DFT (r2SCAN) run on AlCu4Ga3Sc2 (P-4m2) finished: interband ε2 (0.5 eV) = 45, interband ε2 (0.75 eV) = 43, interband ε2 (1 eV) = 29, interband ε2 (1.25 eV) = 20, interband ε2 (1.5 eV) = 13, interband ε2 (2 eV) = 11
DFT (r2SCAN) run on Au6GaZn (P-1) finished: interband ε2 (3 eV) = 5.4, interband ε2 (5 eV) = 5.4
DFT (r2SCAN) run on cubic Laves phase Al2U finished: interband ε2 (0.5 eV) = 83, interband ε2 (0.75 eV) = 68, interband ε2 (1 eV) = 53, interband ε2 (1.25 eV) = 41, interband ε2 (1.5 eV) = 30, interband ε2 (2 eV) = 25
DFT (r2SCAN) run on As2CaCePt2 (P-3m1) finished: interband ε2 (3 eV) = 8.5, interband ε2 (5 eV) = 7.6
DFT (r2SCAN) run on AlZn3 (C2/m) finished: interband ε2 (0.5 eV) = 132, interband ε2 (0.75 eV) = 76, interband ε2 (1 eV) = 42, interband ε2 (1.25 eV) = 20, interband ε2 (1.5 eV) = 12, interband ε2 (2 eV) = 7.7
DFT (r2SCAN) run on Ag7Al5Sr (Imm2) finished: interband ε2 (3 eV) = 9.8, interband ε2 (5 eV) = 4.4
DFT (r2SCAN) run on LaIr4Ge2 (P42/mnm) finished: interband ε2 (0.5 eV) = 26, interband ε2 (0.75 eV) = 21, interband ε2 (1 eV) = 22, interband ε2 (1.25 eV) = 28, interband ε2 (1.5 eV) = 26, interband ε2 (2 eV) = 24
DFT (r2SCAN) run on CuMnO3SSr2 (P4/nmm) finished: interband ε2 (0.5 eV) = 5.0, interband ε2 (0.75 eV) = 2.6, interband ε2 (1 eV) = 3.3, interband ε2 (1.25 eV) = 1.7, interband ε2 (1.5 eV) = 1.3, interband ε2 (2 eV) = 0.77
DFT (r2SCAN) run on Ga3Ni2Sr3 (C2/m) finished: interband ε2 (0.5 eV) = 66, interband ε2 (0.75 eV) = 46, interband ε2 (1 eV) = 28, interband ε2 (1.25 eV) = 20, interband ε2 (1.5 eV) = 14, interband ε2 (2 eV) = 11
DFT (r2SCAN) run on HfPt6Zn5 (Cmmm) finished: interband ε2 (0.5 eV) = 36, interband ε2 (0.75 eV) = 30, interband ε2 (1 eV) = 29, interband ε2 (1.25 eV) = 31, interband ε2 (1.5 eV) = 21, interband ε2 (2 eV) = 19
DFT (r2SCAN) run on Al4BaCa (P-3m1) finished: interband ε2 (0.5 eV) = 88, interband ε2 (0.75 eV) = 58, interband ε2 (1 eV) = 44, interband ε2 (1.25 eV) = 33, interband ε2 (1.5 eV) = 23, interband ε2 (2 eV) = 17
DFT (r2SCAN) run on Ca3Ga9In2 (Immm) finished: interband ε2 (3 eV) = 18, interband ε2 (5 eV) = 4.8
DFT (r2SCAN) run on Ga4PdSc (Cmcm) finished: interband ε2 (0.5 eV) = 65, interband ε2 (0.75 eV) = 51, interband ε2 (1 eV) = 41, interband ε2 (1.25 eV) = 36, interband ε2 (1.5 eV) = 36, interband ε2 (2 eV) = 32
DFT (r2SCAN) run on Al4Ca2CuIr (Amm2) finished: interband ε2 (3 eV) = 12, interband ε2 (5 eV) = 5.1
DFT (r2SCAN) run on Pt9Al2Sb (P4/mmm) finished: interband ε2 (0.5 eV) = 25, interband ε2 (0.75 eV) = 20, interband ε2 (1 eV) = 23, interband ε2 (1.25 eV) = 29, interband ε2 (1.5 eV) = 38, interband ε2 (2 eV) = 40
DFT (r2SCAN) run on MoNiIr (P21/m) finished: interband ε2 (0.5 eV) = 78, interband ε2 (0.75 eV) = 62, interband ε2 (1 eV) = 50, interband ε2 (1.25 eV) = 49, interband ε2 (1.5 eV) = 46, interband ε2 (2 eV) = 40